Within SOGGA11, YAuP2 (I-4m2) is found to have a volume of the conventional unit cell (Z = 2) of 161.8 Å³.
hexagonal chromium nitride (P-6m2, No. 187) was studied in WC, where its volume of the conventional unit cell equals 15.80 Å³ and its number of formula units Z equals 1.
HfWSi (Pnma) was studied in SG4, where its volume of the conventional unit cell equals 194.7 Å³, its number of formula units Z equals 4 and its volume per atom equals 16.22 Å³.
Within LDA, Cd2SeTe (P3m1) is found to have a volume of the conventional unit cell of 120.7 Å³ and a number of atoms in the cell of 4.
tetragonal zirconia (P4_2/nmc, No. 137) was studied in r2SCAN+rVV10, where its volume of the conventional unit cell (Z = 2) equals 67.20 Å³.
Within PBE, Ni2GaBi (Pmn21) is found to have a volume of the conventional unit cell (8 atoms) of 130.4 Å³.
Within PBEsol, ZrAgGe2 (P4/nmm) is found to have a volume of the conventional unit cell of 140.3 Å³, a number of atoms in the cell of 8 and a volume per atom of 17.54 Å³.
orthorhombic copper germanium selenide was studied in PBEsol, where its volume of the conventional unit cell equals 254.6 Å³, its number of atoms in the cell equals 12 and its volume per atom equals 21.21 Å³.
Within LDA, monoclinic Na2ZnGeO4 (C2/m, No. 12) is found to have a volume of the conventional unit cell of 160.3 Å³, a number of atoms in the cell of 16 and a volume per atom of 10.02 Å³.
Within non-SCC DFTB (tight binding), monoclinic silica (P2_1, No. 4) is found to have a volume of the conventional unit cell of 166.9 Å³ and a number of atoms in the cell of 12.
rhombohedral NbMo (R-3m, No. 166) was studied in MACE-MPA-0 (machine-learned potential), where its volume of the conventional unit cell (hexagonal axes) equals 403.1 Å³ and its number of formula units Z equals 12.
orthorhombic lithium triborate (Pna2_1, No. 33) was studied in r²SCAN, where its volume of the conventional unit cell equals 265.0 Å³, its number of atoms in the cell equals 36 and its volume per atom equals 7.360 Å³.
AgTl3P2Se2 (P-4m2) was studied in LDA, where its volume of the conventional unit cell (Z = 1) equals 216.4 Å³ and its volume per atom equals 27.05 Å³.
rhombohedral Na3LuCl6 (R3, No. 146) was studied in PET-MAD-S 1.6+D3(BJ) (machine-learned potential), where its volume of the conventional unit cell (hexagonal axes) equals 743.6 Å³, its number of formula units Z equals 3 and its volume per atom equals 24.79 Å³.
Within MACE-MPA-0 (machine-learned potential), monoclinic B5AlP4As2 (Cm, No. 8) is found to have a volume of the conventional unit cell of 324.9 Å³, a number of formula units Z of 2 and a volume per atom of 13.54 Å³.
orthorhombic Ga3As2P (Cmc2_1, No. 36) was studied in HSE06+D3, where its volume of the conventional unit cell equals 509.3 Å³ and its number of formula units Z equals 4.
tetragonal tellurium (P4/mmm, No. 123) was studied in r2SCAN+D3(BJ), where its volume of the conventional unit cell (1 atom) equals 31.72 Å³ and its volume per atom equals 31.72 Å³.
Within PET-OMAD-S (machine-learned potential), monoclinic La4Pd2Sn5 (C2/m, No. 12) is found to have a volume of the conventional unit cell (22 atoms) of 580.4 Å³.
Within MACE-MPA-0 (machine-learned potential), monoclinic Al2B2PAs3 (Cm, No. 8) is found to have a volume of the conventional unit cell (Z = 2) of 285.7 Å³ and a volume per atom of 17.86 Å³.
TiMnCo4 (F-43m) was studied in r²SCAN, where its volume of the conventional unit cell (Z = 4) equals 294.0 Å³ and its volume per atom equals 12.25 Å³.
rhombohedral Mo2CoNiSi2 (R-3m, No. 166) was studied in LDA, where its volume of the conventional unit cell (hexagonal axes) equals 252.0 Å³ and its number of formula units Z equals 3.
Within PBEsol, ilmenite-type cadmium metastannate is found to have a volume of the conventional unit cell (hexagonal axes) of 391.8 Å³, a number of atoms in the cell of 30 and a volume per atom of 13.06 Å³.
Within PET-OMAD-S (machine-learned potential), orthorhombic CdAs (Pbca, No. 61) is found to have a volume of the conventional unit cell (Z = 8) of 372.9 Å³ and a volume per atom of 23.31 Å³.
orthorhombic Fe2PtNi (Pmmm, No. 47) was studied in PBEsol, where its volume of the conventional unit cell equals 48.64 Å³ and its number of formula units Z equals 1.